Cu₃PO₄ in #121, free carriers (electrons) by r2SCAN + spin-orbit coupling (remark: The undoped crystal's own electrons and holes change the coefficient by 10 μV/K or more up to 10²⁰ per cm³ at 300 K, up to 10²⁰ at 600 K and up to 10²⁰ at 900 K, and the second set's often at heavier doping and lower temperature too. Those values hang on the overlap, and on giving electrons and holes the same relaxation time. r2SCAN can close a real gap. HSE06 gives these bands a gap of 1.26 eV) -> maximum power factor per unit relaxation time (PF/τ) at 300 K 1.6 ×10¹⁰ W/(m K² s), maximum power factor per unit relaxation time (PF/τ) at 600 K 5.4 ×10¹⁰ W/(m K² s), maximum power factor per unit relaxation time (PF/τ) at 900 K 11 ×10¹⁰ W/(m K² s)
NaSb in #14, holes in the valence band by r2SCAN + spin-orbit coupling (remark: The undoped crystal's own electrons and holes change the coefficient by 10 μV/K or more up to 10¹⁸ per cm³ at 600 K and up to 10¹⁹ at 900 K, and the second set's often at heavier doping and lower temperature too. Those values, of which some even have their sign reversed, hang on the gap, and on giving electrons and holes the same relaxation time. r2SCAN usually makes a gap too narrow. HSE06 gives these bands a gap of 0.89 eV) -> maximum power factor per unit relaxation time (PF/τ) at 300 K 13 ×10¹⁰ W/(m K² s), maximum power factor per unit relaxation time (PF/τ) at 600 K 24 ×10¹⁰ W/(m K² s), maximum power factor per unit relaxation time (PF/τ) at 900 K 28 ×10¹⁰ W/(m K² s)